First-principles data

ordered Ag2Te0.5Se0.5 (space group C2/c) was studied in DFT (r2SCAN), where its ρ × λ (worst axis) equals 508 ×10⁻¹⁶ Ω m².

Within optB88-vdW, NbAu (space group P4/nmm) (remark: without LO-TO splitting) is found to have a top zone-centre optical mode of 231 1/cm.

Within r²SCAN+U, Ba2CaPuO6 (space group C2/m) is found to have a volume of 16.1 Å^3/atom.

Rb2UI4Br2 (space group C2/m) was studied in r²SCAN+U, where its DOS effective mass md* of the conduction band equals 9.7 mₑ, its effective DOS Nc (T = 300 K) equals 7.6e+20 cm⁻³, its energy distance to the next-lowest conduction band with the same spin orientation equals 0.02 eV, its hole effective mass mp* equals 4.6 mₑ, its valence band DOS mass equals 3.2 mₑ and its valence-band effective DOS at 300 K equals 1.5e+20 cm⁻³.

germanium disulfide (GeS2) (space group Fdd2) (+1.6% uniaxial strain along [010], other dimensions held) was studied in PET-OMAD-S (machine-learned potential), where its frequency of the lowest Γ-point optical mode (negative values denote imaginary frequencies) equals 39.63 1/cm.

Within DFT (r2SCAN), a HoNiB4(101) slab (space group I4/mmm) (outermost layer a half layer of B, subsurface 4 B) is found to have a work function φ of 5.44 eV.

Y3FeAl5 (space group P-62m) was studied in DFT (PBEsol) (remark: not the ground state), where its bulk modulus B equals 84 GPa.

La2InSe (space group Cmcm) was studied in r²SCAN+rVV10, where its shear modulus μ equals 28.1 GPa, its modulus of elasticity equals 73.2 GPa, its Poisson's ratio equals 0.30, its crystallographic density Dx equals 6.42 g/cm3, its bulk modulus equals 60.5 GPa and its universal anisotropy index A^U equals 2.1.